Simulation summary

[r2SCAN + SOC] NaCN2H (Pbcm): valence-band spin splitting = 0.00 meV, valence-band linear Rashba/Dresselhaus spin-splitting coefficient = 0.00 eV Å, SOC-induced conduction-band spin splitting = 0.00 meV, linear spin-splitting coefficient of the conduction band = 0.00 eV Å
[r2SCAN+rVV10] Fr2LiYI6 (Fm-3m): ⟨q_Bader⟩(Fr) = 0.85 e, ⟨q_Bader⟩(Li) = 0.91 e, ⟨q_Bader⟩(Y) = 1.97 e, ⟨q_Bader⟩(I) = -0.76 e
[r2SCAN+rVV10] SrSnSe3 (Pnma), at 600 K: κ_lat = 0.94 W/m·K, lattice thermal conductivity without isotope scattering = 0.95 W/m·K, lattice thermal conductivity of a polycrystal with 100 nm grains = 0.86 W/m·K, lattice contribution to the thermal diffusivity = 0.59 mm²/s, ρc_v = 1.59 MJ/(m³ K), specific-heat-weighted anharmonic phonon linewidth in percent of frequency = 4.7
[DFT-r2SCAN] Pd4AuCuSn4 (Pm), +3.6% uniaxial strain along [010] (remark: doubtful): strain energy per atom = 7.322 meV atom⁻¹
[DFT-r2SCAN] Sr2Y2Sn2S (I4/mmm): volume per atom = 32.7 Å³ per atom
[r2SCAN+rVV10 with HSE06 band edges] AgIn3P2Te2 (P-4m2), Sn_In defect, site 1d at 0 0 0.5, in the growth that favours it most (remark: further charges may be stable): E_form (EF at midgap) = 0.46 eV
[DFT-HSE06] monoclinic Ga2O3, S_O-Li_Ga (remark: Li_Ga–S_O(+4) has rearranged away from the named sites; S_O(+4) may not be converged; the host may rearrange around S_O(+4)): complex binding energy for Li_Ga^0 + S_O^4+ → (Li_Ga–S_O)^4+ (energy cost of separating the pair) = 6.43 eV
[DFT-r2SCAN] Sc2NiPt2Zn (Ibam): Fermi-level DOS projected onto Sc 3d orbitals (per eV per Sc atom) = 0.42, Fermi-level DOS projected onto Ni 3d orbitals (per eV per Ni atom) = 0.35, Fermi-level DOS projected onto Pt 5d orbitals (per eV per Pt atom) = 0.092, Fermi-level DOS projected onto Zn 3d orbitals (per eV per Zn atom) = 0.006
[DFT-r2SCAN] SrCaSiS4 (P21/m): formation energy = -1.78 eV atom⁻¹
[DFT-r2SCAN] Sr8In2Al (Immm): ρλ along the worst axis = 102 ×10⁻¹⁶ Ω m²
[PET-OMat-S (machine-learned potential)] La2Mn2CSi2 (C2/m): volume per atom = 18.2 Å³ per atom
[DFT-r2SCAN] Mn2CoPt2Ni (P4mm) (remark: not the ground state): elastic constant C13 = 155.7 GPa, elastic constant C33 = 222.3 GPa, elastic constant C44 = 98.02 GPa, maximum local spin moment = 4.116 μ_B, Hill-averaged Poisson ratio = 0.318, polycrystalline longitudinal sound velocity = 4.745 km/s
[r2SCAN+U] NiPdF6 (R-3), at 300 K: κ_lat = 13 W/m·K, lattice thermal conductivity without isotope scattering = 13 W/m·K, lattice thermal conductivity of a polycrystal with 100 nm grains = 8.6 W/m·K, lattice contribution to the thermal diffusivity = 4.4 mm²/s, ρc_v = 2.86 MJ/(m³ K), specific-heat-weighted anharmonic phonon linewidth in percent of frequency = 1.9
[DFT-r2SCAN] stannite Cu2MnSnS4: first-neighbor distance r(Cu–S) = 2.30 angstrom, first-neighbor distance r(Mn–S) = 2.41 angstrom, first-neighbor distance r(Sn–S) = 2.44 angstrom
[DFT-r2SCAN] K5Zr2F13 (C2/m): formation energy = -3.63 eV atom⁻¹
[DFT-r2SCAN] Li2Nb(PO4)2 (Pnnm): magnetization M = 0.00 μ_B/atom